| Crystal | Symmetry | System | Theory | Result |
|---|---|---|---|---|
| Fe<sub>2</sub>O<sub>24</sub>P<sub>6</sub>SnTi<sub>3</sub> | P1, No. 1 | - | r2SCAN+U | energy above the convex hull 30 meV/atom; ρ<sub>calc</sub> 3.48 g/cm³; formation energy with SOC -2.561 eV atom⁻¹ |
| AgCaZn<sub>2</sub> | Cmcm, No. 63 | - | r²SCAN | formation energy -0.25 eV atom⁻¹ |
| AmAt<sub>2</sub>·2H<sub>2</sub>O | C2/c, No. 15 | - | r²SCAN | average volume per atom 18.2 Å³ per atom |
| GdO<sub>6</sub>Ti<sub>2</sub>Tl | Pmn2<sub>1</sub>, No. 31 | (211) surface | r²SCAN | specific surface energy 0.66 J m-2 |
| Bi<sub>2</sub>NbRh<sub>2</sub>Y | Pmn2<sub>1</sub>, No. 31 | at a temperature of 300 K | r²SCAN | lattice contribution to the thermal conductivity along a within one grain of size 100 nm 3.7 W/mK; b-axis lattice thermal conductivity of a single 100 nm grain 2.9 W/mK; single-grain lattice thermal conductivity κ<sub>l</sub> (c axis, 100 nm grain) 3.7 W/mK |
| AuC<sub>2</sub>Hf<sub>4</sub>N | R-3m, No. 166 | - | r²SCAN | average volume per atom 14.2 Å³ per atom |
| CrMoO<sub>6</sub>Si | P4<sub>2</sub>nm, No. 102 | - | r2SCAN+U | maximum phonon wavenumber 857 cm⁻¹; mean phonon frequency 466 cm⁻¹; Debye temp. (from avg. phonon frequency) 894 K; maximum phonon gap width Δω<sub>max</sub> 0 cm⁻¹; E<sub>ZPE</sub> 86.6 meV/atom; specific heat c<sub>v</sub> at 298 K 0.547 J/g·K |
| H<sub>2</sub>SSr<sub>2</sub> | P-3m1, No. 164 | - | PET-MAD-S 1.6 (machine-learned potential) | bulk modulus B<sub>0</sub> 45 GPa |